{"formula": "tetragonal Pd2ZnBi", "sg": "P4/mmm, No. 123", "xc": "r²SCAN", "DOS(E_F) (with SOC) [per eV per atom]": 0.38}
{"formula": "monoclinic Ba2AuZn6Ga", "sg": "C2/m, No. 12", "xc": "r²SCAN", "DOS(E_F) (with SOC) [per eV per atom]": 0.40}
{"formula": "tetragonal MgZrSn", "sg": "P4/nmm, No. 129", "xc": "r²SCAN", "DOS(E_F) (with SOC) [per eV per atom]": 0.42}
{"formula": "orthorhombic Y4BiTe3", "sg": "Cmmm, No. 65", "xc": "r2SCAN+rVV10", "DOS(E_F) (with SOC) [per eV per atom]": 0.52}
{"formula": "monoclinic Sr2Zn2Sn", "sg": "C2/m, No. 12", "xc": "r²SCAN", "DOS(E_F) (with SOC) [per eV per atom]": 0.32}
{"formula": "WRhPd", "sg": "Cmcm", "xc": "r²SCAN", "DOS(E_F) (with SOC) [per eV per atom]": 0.60}
{"formula": "tetragonal Y2Pt4Ge3Sb", "sg": "P-4m2, No. 115", "xc": "r²SCAN", "DOS(E_F) (with SOC) [per eV per atom]": 0.55}
{"formula": "monoclinic ZrTi2Au6", "sg": "C2/m, No. 12", "xc": "r²SCAN", "DOS(E_F) (with SOC) [per eV per atom]": 0.64}
{"formula": "monoclinic Ge5Te6", "sg": "C2/m, No. 12", "xc": "r2SCAN+rVV10", "DOS(E_F) (with SOC) [per eV per atom]": 0.50}
{"formula": "orthorhombic BaAu3", "sg": "Pmmm, No. 47", "xc": "r²SCAN", "DOS(E_F) (with SOC) [per eV per atom]": 0.26}
{"formula": "orthorhombic Hf4PdN2", "sg": "Cmcm, No. 63", "xc": "r²SCAN", "DOS(E_F) (with SOC) [per eV per atom]": 0.46}
{"formula": "orthorhombic Pd5AuBi2", "sg": "Pmma, No. 51", "xc": "r²SCAN", "DOS(E_F) (with SOC) [per eV per atom]": 0.40}
{"formula": "trigonal NiPt2Zn3", "sg": "P-3m1, No. 164", "xc": "r²SCAN", "DOS(E_F) (with SOC) [per eV per atom]": 0.37, "binding energy per atom relative to free atoms (SOC included) [eV atom⁻¹]": 3.66}
{"formula": "rhombohedral Ba2Cu2IrO6", "sg": "R-3m, No. 166", "xc": "r²SCAN", "DOS(E_F) (with SOC) [per eV per atom]": 0.29}
{"formula": "Ag6SnF12", "sg": "R-3", "xc": "r²SCAN", "DOS(E_F) (with SOC) [per eV per atom]": 0.42}
{"formula": "tetragonal Pt12AgZn3", "sg": "P4/mmm, No. 123", "xc": "r²SCAN", "DOS(E_F) (with SOC) [per eV per atom]": 0.85}